Computed values

FrLi2H3 (Cmcm); r2SCAN; electronic band gap at the r2SCAN level without SOC: 3.75 eV
NaTc12Br25 (P-1); r2SCAN; electronic band gap at the r2SCAN level without SOC: 1.20 eV